Calculated properties

Formula  Symmetry  System  Method  Result  observed
SnRuSe  Pmn2$_1$  element: Sn  a learned potential, harmonic, on a structure that the potential relaxed and DFT didn't  ratio of the lowest phonon gap's upper edge to its lower (1 if there is no gap) by a learned potential 1; zero-point energy by a learned potential 33.8 meV per atom; vibrational entropy at 298 K by a learned potential 93.0 J/(mol K); mean frequency of Sn's vibrations by a learned potential 144 cm⁻¹; root-mean-square displacement of Sn along one axis at 298 K by a learned potential 0.070 Å  -
MgPd$_6$PbB  F$\bar{4}$3m  -  a learned potential, quasi-harmonic to first order, at constant pressure, on a structure that the potential relaxed and DFT didn't  heat capacity at constant pressure at 300 K by a learned potential 210.6 J/(mol K)  -
thallium bismuth disulfide (TlBiS$_2$)  R$\bar{3}$m  -  DFT-PBEsol  lowest optical phonon at the zone centre (negative if imaginary) 43.11 cm⁻¹; mean linear thermal expansion coefficient at 300 K 19.29 10⁻⁶/K; mean Grüneisen parameter at 300 K 1.802; heat capacity at constant pressure at 300 K 99.32 J/(mol K); entropy at 298.15 K 178.92 J/(mol K)  -
RbKF2  P4/mmm  -  DFT-PBEsol  mean linear thermal expansion coefficient at 300 K 35.47 10⁻⁶/K; mean Grüneisen parameter at 300 K 1.716; heat capacity at constant pressure at 300 K 100.80 J/(mol K); entropy at 298.15 K 150.16 J/(mol K)  -
D023-ZrGa3  I4/mmm  -  r²SCAN with the coupling to phonons  Sommerfeld coefficient γ in r2SCAN 2.53 mJ/(mol K²)  ZrGa3 (tetragonal, I4/mmm): Sommerfeld coefficient = 2.5 mJ/(mol K²)
TlAl$_2$AsO$_6$  P312  -  PBEsol, quasi-harmonic to first order, at constant pressure, with the electrons' part, if any  heat capacity at constant pressure at 300 K by PBEsol 179 J/(mol K)  -
Na$_2$Li$_2$Cu$_2$Se$_3$  I$\bar{4}$m2  temperature: 300  PET-MAD, anharmonic (SCPH), at 300 K, on a structure that the potential relaxed and DFT didn't  volume at 300 K by SCPH in a learned potential 18.69 Å³ per atom; vibrational entropy at 300 K by SCPH in a learned potential 309.6 J/(mol K)  -
Ba$_2$VSi$_2$O$_7$Br  P4bm  -  a learned potential, quasi-harmonic to first order, at constant pressure, on a structure that the potential relaxed and DFT didn't  heat capacity at constant pressure at 300 K by a learned potential 240 J/(mol K)  -